DFT results

With DFT-r2SCAN, we obtain for ordered NaMgAs0.5P0.5 in No. 99 an entropy of lattice vibrations at 50 K of 9.0 J/(mol K), an entropy of lattice vibrations at 100 K of 30.6 J/(mol K), an entropy of lattice vibrations at 200 K of 68.1 J/(mol K), an entropy of lattice vibrations at 298 K of 94.8 J/(mol K), an entropy of lattice vibrations at 600 K of 144.9 J/(mol K) and an entropy of lattice vibrations at 1000 K of 182.7 J/(mol K).